{"compound": "YZr2NiCu2Al3", "space_group": "Amm2", "method": "r2SCAN", "volume [Å³ per atom]": 17.0}
{"compound": "CaHfO3", "space_group": "R-3c", "system": "conduction electrons", "method": "r2SCAN + SOC", "Seebeck coefficient (1e+18 cm⁻³ doping, 900 K) [μV K⁻¹]": -647, "Seebeck coefficient (1e+19 cm⁻³ doping, 900 K) [μV K⁻¹]": -450, "Seebeck coefficient (1e+20 cm⁻³ doping, 900 K) [μV K⁻¹]": -267, "Seebeck coefficient (1e+21 cm⁻³ doping, 900 K) [μV K⁻¹]": -136}
{"compound": "LaAu11Zn", "space_group": "C2/m", "method": "r2SCAN", "bare conduction-electron plasma energy E_p [eV]": 4.53, "minimum principal-axis bare plasma energy ħω_p,min [eV]": 3.70, "Q_LSP (−ε′/ε″) at 633 nm": 0.73, "solar absorptivity of the opaque material [%]": 32, "visible light transmittance of a 10 nm film [%]": 32, "hyperbolic bandwidth [eV]": 0.00}
{"compound": "MnFe2Co3", "space_group": "P4/mmm", "method": "HSE06", "N(E) within ~0.2 eV of E_F [states/eV per atom]": 0.179, "spin polarisation near the Fermi level [%]": 1.95, "max. atomic spin moment m_s [Bohr magnetons]": 3.590}